Within r²SCAN, Mg3Nb2O8 (C2/m, monoclinic) (calculated at 600 K) is found to have a κL ∥ a (within one 100 nm grain) of 4.0 W/(m K), a κL ∥ b (within one 100 nm grain) of 4.2 W/(m K) and a c-axis κph within one 100 nm crystallite of 4.2 W/(m K). Within r2SCAN+U+rVV10, KPb2CrBr8 (P2/m, monoclinic) is found to have an energy separation to the next valence band of the same spin of 0.05 eV. The (110) surface of Ti3Mo2Pt (P4/mmm) (8.9 Å film) was studied in HISS, where its E_vac − EF equals 4.36 eV. Within r²SCAN, CdInAsS (R3m, rhombohedral) is found to have a Debye characteristic temperature from elastic data of 237.9 K. Within r2SCAN+rVV10, CsBr4Cl (I41/amd, tetragonal) is found to have a calculated electronic band gap of 1.83 eV. Ag2ZnSnS4 (I-42m, tetragonal) was studied in HSE, where its calculated electronic band gap equals 1.40 eV. the (11-20) BaAlSnH surface (P3m1, trigonal) (slab thickness = 9.1 Å) was studied in LDA, where its surface IP equals 4.07 eV. CuS2 (110) on top of HgCdTe2 (100) [zincblende (110)] was studied in r2SCAN+rVV10, where its d_min (film–substrate) equals 2.46 Å and its interfacial dipole energy equals 0.81 eV. Within rVV10, Mn3Sn (Fm-3m, cubic) (remark: not the ground state; doubtful) is found to have an orbital moment of the most magnetic element of 0.023 Bohr magnetons. MgMn3Te4 (P-4m2, tetragonal) was studied in r2SCAN+rVV10, where its per-atom electron population of the occupied Mn(3d) states equals 5.4, its centroid of the occupied Mn 3d PDOS (E_VBM = 0) equals -2.64 eV, its per-atom electron population of the occupied Te(5s) states equals 1.8, its centroid of the occupied Te 5s PDOS (E_VBM = 0) equals -10.37 eV, its per-atom electron population of the occupied Te(5p) states equals 5.1 and its centroid of the occupied Te 5p PDOS (E_VBM = 0) equals -1.90 eV. TaNi2Ru (P4/mmm, tetragonal) was studied in r²SCAN, where its ρλ product along the least favorable axis equals 18.4 ×10⁻¹⁶ Ω m² and its current spin polarisation P equals -6 %. P-type transport in ordered Mg0.75Hg0.25Se (P-43m, cubic) was studied in HSE06+SOC, where its thermoelectric power at 900 K and a carrier density of 1e+18 cm⁻³ equals 744 μV/K, its thermoelectric power at 900 K and a carrier density of 1e+19 cm⁻³ equals 546 μV/K, its thermoelectric power at 900 K and a carrier density of 1e+20 cm⁻³ equals 350 μV/K and its thermoelectric power at 900 K and a carrier density of 1e+21 cm⁻³ equals 173 μV/K. Within PBE0, Ac2SiO5 (P21/c, monoclinic) is found to have a calculated minimum direct energy gap of 6.27 eV, a calculated E_gap with SO coupling of 6.13 eV, a density of 7.29 g/cc and an energy relative to competing phases of -52 meV/atom. the (100) HfNbSn surface (I4/mmm, tetragonal) (slab thickness = 8.0 Å) was studied in r²SCAN, where its E_vac − EF equals 4.35 eV. Within r²SCAN, Y4PoTe3 (Pm-3m) is found to have a density of 6.572 g/cc, a mean distance to the closest neighbouring atom of 3.105 Å, a lattice constant a of 6.209 Å, an average distance between Po and its 6 nearest neighbours of 3.105 Å and an average distance between Te and its 6 nearest neighbours of 3.105 Å. Free carriers (electrons) in GaF3 (Cmcm, orthorhombic) was studied in HSE06+SOC, where its thermoelectric power at 300 K and a carrier density of 1e+18 cm⁻³ equals -405 μV/K, its thermoelectric power at 300 K and a carrier density of 1e+19 cm⁻³ equals -214 μV/K and its thermoelectric power at 300 K and a carrier density of 1e+20 cm⁻³ equals -69 μV/K. Li5TaO5 (C2/m, monoclinic) was studied in r²SCAN, where its average second-order on-site IFC of Li atoms equals 70 N/m, its average second-order on-site IFC of Ta atoms equals 538 N/m and its average second-order on-site IFC of O atoms equals 207 N/m. P-type transport in ordered Hf0.5Zr0.5O2 (P4/nbm, tetragonal) was studied in HSE06+SOC, where its thermoelectric power at 900 K and a carrier density of 1e+18 cm⁻³ equals 918 μV/K, its thermoelectric power at 900 K and a carrier density of 1e+19 cm⁻³ equals 720 μV/K, its thermoelectric power at 900 K and a carrier density of 1e+20 cm⁻³ equals 522 μV/K and its thermoelectric power at 900 K and a carrier density of 1e+21 cm⁻³ equals 323 μV/K. Sr2Ni15Cu2 (R-3m, rhombohedral) was studied in PBEsol+DMFT at 600 K with a fixed double counting, paramagnetic, where its PM-state E_gap (DMFT) equals 0.0 eV, its DMFT mass enhancement equals 1.91, its Sommerfeld coefficient γ per formula unit from DMFT equals 166.4 mJ/(mol K²), its maximum root-mean-square z component of the instantaneous local moment in DMFT equals 1.01 Bohr magnetons and its maximum single-axis long-lived local moment of the paramagnetic phase from DMFT equals 0.28 Bohr magnetons. Within r²SCAN, Ti3Co2Ni (P-3m1, trigonal) is found to have a Ti 3d partial density of states at the Fermi level per eV per Ti atom of 0.78, a Co 3d partial density of states at the Fermi level per eV per Co atom of 0.24 and a Ni 3d partial density of states at the Fermi level per eV per Ni atom of 0.47. the Rh (001)–brookite-type TiO2 (110) interface was studied in r2SCAN+rVV10 with HSE06 band edges, where its Schottky barrier Φn equals 0.53 eV. Experiment gives Rh on TiO2 (rutile) a Schottky barrier for electrons of 0 eV (n-type, in hydrogen atmosphere). Within r²SCAN, WO3 (Pbcn, orthorhombic) (remark: has imaginary modes) is found to have an optical dielectric constant of 5.30, an ionic part of the relative permittivity of 84.4, a refr. index of 2.30, a double refraction of 0.317, a normal-incidence reflectivity from ε∞ of 0.156 and an electronic part of the polarisability (αel) of 7.60 Å³ per formula unit. Experimentally, WO3 (P21/c) has an electronic permittivity of 5 (300 K), a refractive index of 2.5 (single crystal, 298 K, mean of principal indices, modified Chaulnes method) and a size of the birefringence of 0.42 (single crystal, 298 K, maximum birefringence, modified Chaulnes method). Within r²SCAN, Mn2VSe4 (C2/m, monoclinic) is found to have an average frequency weighted by the Mn partial VDOS of 158 1/cm, an average frequency weighted by the V partial VDOS of 176 1/cm and an average frequency weighted by the Se partial VDOS of 136 1/cm. Within r²SCAN, GaRuSbO6 (P42nm, tetragonal) is found to have an absolute value of eQV_zz/h at the ruthenium nucleus of 203 MHz, a highest-frequency Ru NQR line of 60.8 MHz, a main component Vzz of the EFG tensor at Sb of 5.90 ×10²¹ V/m², an EFG asymmetry parameter η at the Sb site of 0.31, an absolute value of eQV_zz/h at the antimony nucleus of 77.5 MHz and a highest-frequency Sb NQR line of 22.8 MHz. CaMgAu2 (P4/mmm, tetragonal) was studied in PET-MAD-S 1.6 (machine-learned potential), where its c44 equals 31.72 GPa, its ν (Hill average) equals 0.327, its longitudinal sound velocity vl (polycrystalline) equals 3.286 km/s, its aggregate shear-wave velocity VS equals 1.668 km/s and its Debye characteristic temperature from elastic data equals 202.9 K. Within r2SCAN+rVV10, SrAg2GeTe4 (I222) is found to have a Drude plasma energy ħΩ_p of 0.94 eV, an rms band velocity at the Fermi level of 4.35 ×10⁵ m/s, a ρ·λ of 261 ×10⁻¹⁶ Ω m², a minimum plasma frequency of 0.74 eV, a largest principal value of ωp of 1.10 eV and a ρ0λ along the best axis of 206 ×10⁻¹⁶ Ω m². Within r²SCAN, CsLi2(OH)3 (P21/m, monoclinic) is found to have a frequency of the strongest IR mode of 424 1/cm, an intensity of the strongest IR band of 633 km/mol, an IR intensity summed over all modes of 3059 km/mol and a maximum polar LO phonon wavenumber of 3822 1/cm. HfSc2Cu3Al6 (C2/m, monoclinic) was studied in r²SCAN, where its calculated electronic band gap equals 0.00 eV. the Sm/InGaP2 (110) metal-semiconductor junction was studied in r²SCAN, where its interface energy equals -3.25 J m⁻². Zr6PdAl2 (P-62m, hexagonal) was studied in r²SCAN, where its mean net atomic charge of Zr from Bader analysis equals 0.83 e, its mean net atomic charge of Pd from Bader analysis equals -2.11 e and its mean net atomic charge of Al from Bader analysis equals -1.43 e. Within r²SCAN, EuTa2S6 (P-1, triclinic) is found to have a ΔHf of -1.39 eV per atom. Eu3GaP3 (Cmce, orthorhombic) was studied in r2SCAN+rVV10, where its volume-normalised absorption cross-section of a small spherical particle in water over 400–700 nm equals 8.7 μm²/μm³ and its volume-normalised absorption cross-section of a small spherical particle in water over 700–1350 nm equals 6.5 μm²/μm³.